Simulation summary

crystal & symmetry & system & functional & remark & result \\
\hline
ordered Sr$_{0.25}$Ca$_{0.75}$Ag$_{2}$ & R3m & - & r2SCAN & - & width of hyperbolic range 0.00 eV; mean interband ε2 from 800 to 2500 nm 36 \\
UCu2P2 & P-3m1 & - & r2SCAN & - & interband ε2 (0.5 eV) 22; interband ε2 (0.75 eV) 15; interband ε2 (1 eV) 11; interband ε2 (1.25 eV) 15; interband ε2 (1.5 eV) 20; interband ε2 (2 eV) 17 \\
CaS (calcium sulphide) & F$\bar{4}$3m & - & derived from DFT (r2SCAN) & - & band gap of the r2SCAN run from which G0W0 starts 4.13 eV \\
Cs$_{2}$SrSn$_{2}$Se$_{4}$ & C2/m & - & HSE06 & - & mean distance from Se to its nearest neighbour 2.709 Å \\
CuBiIn$_{4}$Se$_{8}$ & R3m & neutral indium monovacancy ($\mathrm{V_{In}}$) (4-fold site), 28-atom cell, chemical potentials of the pure elements & r2SCAN+D3(BJ)-ATM & - & defect formation energy 3.0 eV \\
Mg$_{3}$In$_{4}$Bi & C2/m & - & r2SCAN & - & field gradient Vzz (Bi) -28.0 ×10²¹ V/m²; field gradient's asymmetry (Bi) 0.49; quadrupole coupling size (Bi) 285 MHz; highest NQR line (Bi) 46.6 MHz \\
La$_{3}$PuO$_{6}$Cl$_{3}$ & P2$_{1}$ & - & r2SCAN+U & - & energy above hull 81 meV/atom; density 6.46 g/cm³ \\
Pb$_{2}$ZrTiO$_{6}$ (PZT 50/50) & P4mm & zirconium-site aluminum ($\mathrm{Al_{Zr}}$), at the allowed chemical potentials that minimize its formation energy & r2SCAN with HSE06 band edges & - & formation energy with Fermi level in mid gap 0.29 eV \\
Nb$_{5}$W$_{3}$ & R32 & - & MACE-MPA-0 (machine-learned potential) & - & volume 18 Å³/atom \\
Ca3MgAl6O12 & R3m & - & r2SCAN & - & mean linear thermal expansion at 300 K in the full quasi-harmonic approximation by r2SCAN 3.7 10⁻⁶/K; share of the positive part of the expansion at 300 K that modes with a negative Grüneisen parameter cancel, by r2SCAN 22 % \\
C22H28N4O6 & P-1 & - & r2SCAN+rVV10 & - & energy above hull 146 meV/atom; cohesive energy 4.82 eV/atom; density 1.47 g/cm³ \\
CuAu$_{2}$GeTe$_{4}$ & I$\bar{4}$ & - & r2SCAN+rVV10 & - & energy of formation 0.0 eV/atom \\
SrZr$_{4}$(AsO$_{4}$)$_{6}$ & R$\bar{3}$ & oxygen monovacancy ($\mathrm{V_{O}}$), Wyckoff position 18f (0.01, 0.18, 0.09), at the chemical potential limit most favorable to the defect & r2SCAN with HSE06 band edges & further charges may be stable & formation energy with Fermi level at valence band top (charge +2) -3.81 eV; formation energy with Fermi level at valence band top (charge +1) -0.57 eV; formation energy with Fermi level at valence band top (charge 0) 1.37 eV \\
BaDyFe$_{4}$O$_{7}$ & P2$_{1}$ & - & r2SCAN+U & 4f levels left out & energy above hull 45 meV/atom; density 5.84 g/cm³; net moment without 4f moments 1 μB per formula unit \\
Ta3CoRu2 & Cmmm & - & r2SCAN & - & plasma frequency 3.46 eV; rms Fermi velocity 3.15 ×10⁵ m/s; resistivity times mean free path 14.1 ×10⁻¹⁶ Ω m²; lowest plasma frequency 2.62 eV; highest plasma frequency 3.83 eV; resistivity times mean free path along best axis 11.3 ×10⁻¹⁶ Ω m² \\
MoFe2Pt3 & P4/mmm & - & r2SCAN & - & log moment slope with log volume 0.42; hydrostatic bulk modulus 236 GPa \\